Computed values

| formula | symmetry | theory | cell volume V (Z = 2) [Å³] |
|---|---|---|---|
| FeCo2Ge4 | C2/m | GGA-PBEsol | 198.6 |